Computed values

ErMoB4(010) [Pbam], top layer B, then B and Er; DFT-r2SCAN; change in distance of the outermost B atoms from the slab midplane on relaxation: -0.17 Å
CoBe4Ga [F-43m]; DFT-r2SCAN; calculated bandgap energy: 0.1 eV
CrN (chromium nitride) [I4/m]; DFT-PBEsol; electronic density of states near the Fermi level (within about 0.2 eV): 0.827 states/eV per atom
C16H13NO5 [P-1]; r2SCAN+rVV10; electron density-of-states effective mass: 4.8 m_0; conduction-band effective DOS at 300 K: 2.7e+20 cm⁻³; E_CB2 − E_CB1: 0.05 eV; hole effective mass: 8.5 m_0; hole density-of-states effective mass: 8.3 m_0; Nv at 300 K: 6e+20 cm⁻³
KPdUSe3 [Cmcm]; r2SCAN+rVV10; formation energy: -1.3 eV atom⁻¹
BaSi2B2O8 [Pnma], at 600 K; DFT-r2SCAN; phonon frequency below which 50% of the heat is carried for a grain size of 100 nm: 73 cm^-1; phonon frequency below which 90% of the heat is carried for a grain size of 100 nm: 489 cm^-1
Y3Bi5O12 [I-43m]; r2SCAN shifted to the HSE06 gap; energy at which direct absorption first reaches 10 per micrometre: 3.98 eV; α_dir(589 nm): 0.00 per μm; η_max of an ideal 0.5 μm thick solar cell (direct transitions only): 0.1 %
Ba3EuBr4F4 [P4mm]; r2SCAN+rVV10; Vzz(Eu): 6.18 ×10²¹ V/m²; η of the EFG at Eu: 0.00; magnitude of the Eu quadrupole coupling constant: 135 MHz; highest NQR transition frequency for Eu: 40.5 MHz
Y2Ni2In(110) [P4/mbm], top layer a half layer of In, then Y; DFT-r2SCAN; WF: 3.8 eV
SrAuGa [P-6m2]; DFT-r2SCAN; hyperbolic bandwidth: 0.00 eV; average interband ε₂ between 800 and 2500 nm: 20
SrIr2As2 [I4/mmm]; DFT-r2SCAN; slope of ω(P) for the highest-energy phonon: 2.8 cm-1/GPa; mode Grüneisen parameter of the highest-frequency phonon: 0.96; minimum mode Grüneisen parameter for frequencies at or above 50 cm-1: 0.69; modulus of volume elasticity: 92 GPa
amorphous W58Ta37Y5; DFT-r2SCAN (remark: a learned potential made the glass; some cells are partly ordered); material density: 16.5 g/cm^3